With HSE06, we obtain for the (110) facet of chalcopyrite BeGeAs2 (film 3.8 angstroms in thickness) a surface EA of 4.22 eV.
Calculations on the (010) surface of NdNiB5O10 (P21/c) (ending in half a plane of O over 2 B (out of NiB2O2), O, BO (out of BO2), O (out of BO2), NiO2 (out of NiB2O2), O, half a plane of O, NdB2, O, O, O, O, NdB2, 2 O, O, NiB2O2, O, BO2 and BO2, from the bulk band edges) with HSE06 (remark: 4f levels left out) yield a surface EA of 2.86 eV.
With r2SCAN+rVV10, we obtain for the (110) facet of Ag1 In1 S1 Se1 (Cc) (top layer S, then In, S and In, from the bulk band edges) a surface EA of 5.36 eV.
With r2SCAN, we obtain for the (14-50) surface of Tm6ReO12 (R-3) (ending in Tm2O2 (out of Tm6ReO8) over 2 O, Tm4ReO6 (out of Tm6ReO8) and 2 O, from the bulk band edges) (remark: 4f levels left out) a surface EA of 1.84 eV.
Calculations on the (100) facet of manganese hexafluorotitanate (Fm-3m) (top layer F, then MnTiF4, from the bulk band edges) with HSE06 yield a surface EA of 4.48 eV.
With r2SCAN+rVV10, we obtain for the (10-14) facet of Bi5 Cl12 Ga3 (R-3c) (top layer Cl, then Ga, Cl, Cl, BiCl, Cl, Cl and Bi, from the bulk band edges) a surface EA of 5.17 eV.
With HSE06, we obtain for the (001) facet of Ba6 O1 Si2 (P2_1/c) (top layer O, then 2 Ba, from the bulk band edges) a surface EA of 1.75 eV.
Calculations on the (112) facet of CuAu-ordered copper aluminum disulfide (top layer CuAlS2, then CuAlS2, from the bulk band edges) with HSE06 yield a surface EA of 3.42 eV.